Computed values

1. ThC2 [P3121]: PBEsol smallest unscreened plasma frequency for any polarisation direction 2.51 eV, max. eigenvalue of the ωp tensor 5.95 eV, √⟨v_F²⟩ 6.41 10⁵ m/s, resistivity × mean free path (ρλ) 12.9 10⁻¹⁶ Ω m², ρ0λ along the optimal transport axis 9.4 10⁻¹⁶ Ω m², resistivity times electron mean free path along the axis where the product is largest 47.6 10⁻¹⁶ Ω m²
2. V3C [I-4]: r2SCAN smallest unscreened plasma frequency for any polarisation direction 1.91 eV, max. eigenvalue of the ωp tensor 2.21 eV, √⟨v_F²⟩ 1.58 10⁵ m/s, resistivity × mean free path (ρλ) 20.7 10⁻¹⁶ Ω m², ρ0λ along the optimal transport axis 17.7 10⁻¹⁶ Ω m², resistivity times electron mean free path along the axis where the product is largest 22.6 10⁻¹⁶ Ω m²
3. Li6GeSi [Imma]: r2SCAN smallest unscreened plasma frequency for any polarisation direction 1.69 eV, max. eigenvalue of the ωp tensor 4.28 eV, √⟨v_F²⟩ 5.68 10⁵ m/s, resistivity × mean free path (ρλ) 27.0 10⁻¹⁶ Ω m², ρ0λ along the optimal transport axis 17.4 10⁻¹⁶ Ω m², resistivity times electron mean free path along the axis where the product is largest 83.1 10⁻¹⁶ Ω m²
4. LaBr [P63/mmc]: r²SCAN+rVV10 smallest unscreened plasma frequency for any polarisation direction 0.91 eV, max. eigenvalue of the ωp tensor 4.13 eV, √⟨v_F²⟩ 5.58 10⁵ m/s, resistivity × mean free path (ρλ) 25.1 10⁻¹⁶ Ω m², ρ0λ along the optimal transport axis 17.2 10⁻¹⁶ Ω m², resistivity times electron mean free path along the axis where the product is largest 271.3 10⁻¹⁶ Ω m²